Task: estimate the TPSS result for intermetallic Ni2MnGa [I4/mmm, No. 139].
Answer: total spin moment 4.13 μB per formula unit

Task: estimate the r2SCAN+rVV10 result for Sc3SnB (scandium tin boride) [Pm-3m, No. 221].
Answer: net magnetic moment 0.00 μB/formula unit

Q: What does r2SCAN+U give for NaVF3 (sodium vanadium fluoride) [Imma, No. 74]?
A: The total spin moment is 0.00 μB/formula unit.

Q: What does PBE give for LiCuMn4S8 [F-43m] (remark: another spin order may be lower)?
A: The magnetic moment is 10.01 μB per formula unit.

Task: estimate the r2SCAN+U result for HfVO4 (hafnium vanadium oxide) [P2/c, No. 13].
Answer: net moment per formula unit 0.00 μB

Task: estimate the r2SCAN+rVV10 result for YAsP4 [P21/m, No. 11].
Answer: total spin moment 0.00 μB/formula unit

Q: What does r²SCAN give for SrLaCuO4 (strontium lanthanum copper oxide) [I4mm, No. 107]?
A: The net magnetisation per formula unit is 0.00 μ_B.

Q: What does r²SCAN give for Mg4Sb2S [I-4m2, No. 119]?
A: The total magnetic moment is 0.00 μB/formula unit.

Q: What does HSE06+D3 give for delta-GaSe [P63mc, No. 186]?
A: The net magnetisation per formula unit is 0.00 μ_B.

Task: estimate the r²SCAN result for Na2C2 (sodium carbide) [Pnma, No. 62].
Answer: magnetic moment per formula unit 0.00 μB

Task: estimate the r²SCAN result for CsPt5SnTe2 (cesium platinum tin telluride) [Cmmm, No. 65].
Answer: magnetic moment 0.00 μB/formula unit

Q: What does WC give for intermetallic MnFe2PtNi4 [P4/mmm, No. 123] (remark: another spin order may be lower)?
A: The total spin moment is 11.12 μB per formula unit.

Task: estimate the r²SCAN result for NaAu(IO3)4 [P1, No. 1].
Answer: total magnetic moment per formula unit 0.00 μB

Task: estimate the PBEsol+SOC result for MgMnH6 (magnesium manganese hydride) [P312, No. 149] (remark: not the ground state).
Answer: total magnetic moment 3.00 μB per formula unit

Task: estimate the r2SCAN+rVV10 result for Zr2CuGe4 [Amm2].
Answer: total spin moment per formula unit 0.00 μB

Q: What does r²SCAN give for Li2Sn2Te3 (lithium tin telluride) [R-3m, No. 166]?
A: The total magnetic moment per formula unit is 0.00 μB.

Task: estimate the EV93 result for NiTi2O5 [Cmcm] (remark: other calculations of this phase find no net moment).
Answer: total magnetic moment per formula unit 2.0 μB

Q: What does WC give for B20 MnSi [P213]?
A: The total magnetic moment is 0.99 μB/formula unit.

Q: What does r2SCAN+rVV10 give for intermetallic Zr6AuSn2 [P-62m, No. 189]?
A: The magnetic moment is 0.00 μB/formula unit.

Q: What does r²SCAN give for Zn2Si5O12 [C2]?
A: The total spin moment is 0.00 μB/formula unit.

Q: What does HSE06 give for intermetallic MnFeCo5 [P2/m, No. 10] (remark: another spin order may be lower)?
A: The magnetic moment per formula unit is 15.38 μB.

Task: estimate the r²SCAN result for Mn4Co7Si4 (manganese cobalt silicide) [P-43m, No. 215].
Answer: net magnetisation 18.41 μB per formula unit

Task: estimate the PBE result for BaThO3 (barium thorium oxide) [Pnma, No. 62].
Answer: magnetic moment 0.00 μB/formula unit

Task: estimate the r²SCAN result for Cu3Al4PS6 [R3, No. 146].
Answer: magnetic moment 0.00 μB per formula unit